{"formula": "Cu1 K1 Pu2 Te4", "sg": "Cmcm", "xc": "r2SCAN+rVV10", "magnitude of the Cu quadrupole coupling constant [MHz]": 9.68, "highest ν_NQR(Cu) [MHz]": 5.48}
{"formula": "La4AuTe3", "sg": "Cmmm", "xc": "r2SCAN+rVV10", "on-site magnetic moment m_Au [μ_B]": 0.04}
{"formula": "Dy5 Ni2 Sb1", "sg": "I4/mcm", "xc": "r²SCAN", "cell volume per atom [A^3/atom]": 23.9}
{"formula": "Al3 Fe2 Pd1", "sg": "P-3m1", "xc": "r2SCAN+rVV10", "ΔEf [eV/atom]": -0.38}
{"formula": "As1 Hf1 K1 O5", "sg": "C2/c", "xc": "r²SCAN", "distance to the convex hull [meV per atom]": 35, "cohesive energy of the solid [eV/atom]": 5.51, "theoretical density [g/cm³]": 5.39, "E_form (SOC) [eV/atom]": -2.475}
{"formula": "Au1 Ga1 Hf1", "sg": "F-43m", "case": "(001) in-plane biaxial strain of +1%", "xc": "r²SCAN", "theoretical density [g/cm³]": 12.23, "average nearest-neighbour interatomic distance [angstrom]": 2.698, "minimum first-shell distance around Hf [angstrom]": 2.698, "largest Hf–ligand distance in the first coordination shell [angstrom]": 2.698, "perpendicular strain ε⊥ along the (001) normal [%]": -1.151}
{"formula": "Sr2RhIrGe2", "sg": "Ibam", "xc": "r2SCAN+rVV10", "cell volume per atom [A^3/atom]": 24.4}
{"formula": "Nb4 Si3 Ta1", "sg": "I4/mcm", "xc": "r²SCAN", "unscreened Drude ħω_p [eV]": 2.86, "minimum unscreened ħω_p over polarizations [eV]": 2.70, "lowest plasmon excitation energy [eV]": 20.24, "solar-weighted absorptance of an optically thick sample [%]": 42, "visible transmittance T_vis at a film thickness of 10 nm [%]": 20, "hyperbolic bandwidth [eV]": 0.00}
{"formula": "ZrNCl/Sb2Te3 vdW heterojunction", "xc": "r2SCAN+rVV10 with HSE06 band edges", "barrier height for electrons going from the bottom layer to the top layer [eV]": -0.0669}
{"formula": "Sc2GeTe4", "sg": "C2/m", "xc": "HSE06+SOC", "undoped electrical conductivity over relaxation time along the best-conducting direction at 300 K [×10¹⁸ per Ω m s]": 7.4e-06, "undoped electrical conductivity over relaxation time along the best-conducting direction at 600 K [×10¹⁸ per Ω m s]": 0.013, "undoped electrical conductivity over relaxation time along the best-conducting direction at 900 K [×10¹⁸ per Ω m s]": 0.20, "undoped conductivity-to-relaxation-time ratio in the second most conductive principal direction at 300 K [×10¹⁸ per Ω m s]": 4.9e-06, "undoped conductivity-to-relaxation-time ratio in the second most conductive principal direction at 600 K [×10¹⁸ per Ω m s]": 0.010, "undoped conductivity-to-relaxation-time ratio in the second most conductive principal direction at 900 K [×10¹⁸ per Ω m s]": 0.19}
{"formula": "Ag4 Al1", "sg": "P213", "xc": "r²SCAN", "ΔEf [eV/atom]": -0.06}
{"formula": "Ca1 Ge3 Sr1", "sg": "Cmcm", "xc": "r²SCAN", "optical dielectric constant (real part, 633 nm)": 0.68, "imaginary part of the relative permittivity at 633 nm": 20}
{"formula": "Hf3Si2 on In2AsP(110)", "xc": "r2SCAN with HSE06 band edges", "remark": "this method failed a lab check: a barrier's change between two contacts on one III–V crystal; this method failed a lab check: a barrier's change between two nitrides or other such compounds on Si or Ge", "n-type Schottky barrier [eV]": 0.00, "p-type Schottky barrier [eV]": 0.75}
{"formula": "Ca2 O6 Os1 Zn1", "sg": "P21/c", "xc": "r²SCAN", "size of the spin moment per osmium atom with spin-orbit interaction included [μ_B]": 0.85, "total spin moment (SOC included) [μB per formula unit]": 1.91}
{"formula": "Ba3Be2O5", "sg": "P21/c", "xc": "r²SCAN", "conduction-band effective mass [m₀]": 0.58}
{"formula": "BaCaAl2", "sg": "Cmcm", "xc": "r²SCAN", "magnitude of the Ca quadrupole coupling constant [MHz]": 0.838, "highest ν_NQR(Ca) [MHz]": 0.178, "Vzz at the Al nucleus [×10²¹ V/m²]": 1.55, "EFG asymmetry parameter η at the Al site": 0.07, "magnitude of the Al quadrupole coupling constant [MHz]": 5.48, "highest ν_NQR(Al) [MHz]": 1.64}
{"formula": "Co1 Pd2", "sg": "Immm", "xc": "r²SCAN", "magnitude of the Pd quadrupole coupling constant [MHz]": 28.8, "highest ν_NQR(Pd) [MHz]": 8.57}
{"formula": "Ag1 Ga2 In8", "sg": "Immm", "xc": "r²SCAN", "spectral reflectance R(λ) at 450 nm [%]": 89, "spectral reflectance R(λ) at 550 nm [%]": 89, "spectral reflectance R(λ) at 633 nm [%]": 89, "spectral reflectance R(λ) at 650 nm [%]": 89}
{"formula": "Te2 Y1", "sg": "Immm", "xc": "r2SCAN+rVV10", "cell volume per atom [A^3/atom]": 30.4}
{"formula": "Pr(NH2SO3)3·2H2O", "sg": "P-1", "xc": "r2SCAN+rVV10", "remark": "4f levels left out", "distance to the convex hull [meV per atom]": 81, "theoretical density [g/cm³]": 2.73}
{"formula": "Al1 Ni1 Pd4", "sg": "Cmmm", "xc": "r²SCAN", "Ni 3d contribution to N(EF) in states per eV per Ni atom": 1.30, "Pd 4d contribution to N(EF) in states per eV per Pd atom": 0.31, "Al 3p contribution to N(EF) in states per eV per Al atom": 0.13}
{"formula": "Al1 Pt4 Y1", "sg": "Cmmm", "xc": "r²SCAN", "single-crystal elastic constant C11 [GPa]": 280, "single-crystal elastic constant C12 [GPa]": 123, "single-crystal elastic constant C13 [GPa]": 138, "single-crystal elastic constant C22 [GPa]": 292, "single-crystal elastic constant C23 [GPa]": 121, "single-crystal elastic constant C33 [GPa]": 346}
{"formula": "MnV3Sb2(PO4)6", "sg": "P1", "xc": "r2SCAN+U", "B/G ratio": 2.01, "P-wave velocity VP [km/s]": 5.08, "transverse acoustic velocity [km/s]": 2.78, "average speed of sound [km/s]": 3.10, "Debye temp. [K]": 390, "amorphous limit of the lattice thermal conductivity [W m⁻¹ K⁻¹]": 1.1}
{"formula": "TiO2(B)", "sg": "C2/m", "case": "temperature: 300, bands: hse06, carriers: holes, doping: 19", "xc": "r2SCAN's bands fitted to HSE06's (without spin-orbit coupling)", "HSE06 bandgap used in the calculation [eV]": 4.38}